r²SCAN with HSE06's shift gives Si72N28 glass (at.%, density 2.661 g/cm³) (remark: a learned potential made the glass; this method failed a lab check: refractive index) an index of refraction (n) for 633 nm light of 3.621.

r²SCAN with HSE06's shift gives amorphous In44Zn37Si19 oxide (remark: a learned potential made the glass) an index of refraction (n) for 633 nm light of 1.946.

r²SCAN with HSE06's shift predicts that amorphous B54C33N13 at 2.160 g/cm³ (remark: a learned potential made the glass; this method failed a lab check: refractive index) has an index of refraction (n) for 633 nm light of 2.873.

r²SCAN with HSE06's shift predicts that (In2O3)0.94(Ga2O3)0.06 glass (remark: a learned potential made the glass) has an index of refraction (n) for 633 nm light of 2.149.

r²SCAN with HSE06's shift predicts that (Ga2O3)0.429(ZnO)0.571 glass (remark: a learned potential made the glass) has an index of refraction (n) for 633 nm light of 1.913.